First-principles data

Task: estimate the r²SCAN+U shifted to the HSE06 gap result for BaMo6O10 (Pnma).
Answer: theoretical onset energy in excess of the band gap Eg 0.22 eV, threshold energy for direct absorption of 10 per micrometer 1.12 eV, optical absorption coefficient for vertical transitions at a wavelength of 589 nm 16 per μm and ideal PCE at 0.5 μm absorber thickness (direct transitions only) 23.1 %

Q: What does r2SCAN give for the rhombohedral MoSr3O6 (01-12) surface (R-3) (Sr termination above 2 O and Sr, from the bulk band edges)?
A: The surface electron affinity (EA) is 1.49 eV.